Calculated properties

r2SCAN with HSE06 band edges gives ScPd3 on Ge(111) (remark: this method failed its lab check) an electron Schottky barrier of 0.69 eV and a hole Schottky barrier of -0.04 eV.

r2SCAN+rVV10 with HSE06 band edges gives the Pt(001)–Sr-terminated SrZrO3(101) interface an electron Schottky barrier of 2.33 eV.

r2SCAN+rVV10 with HSE06 band edges predicts that hexagonal Ho(0001) on hexagonal GaN(0001)A, coincidence cell 2 (remark: this method failed a lab check: a barrier's change between two metals on one substrate; 4f levels left out) has an electron Schottky barrier of 1.26 eV and a hole Schottky barrier of 1.94 eV.

r2SCAN+rVV10 with HSE06 band edges gives monolayer MoSSe (S side down) in contact with Mg(0001) (remark: this method failed a lab check: a barrier's change between two contacts, against spectra) an electron Schottky barrier of 0.275 eV and a hole Schottky barrier of 1.67 eV.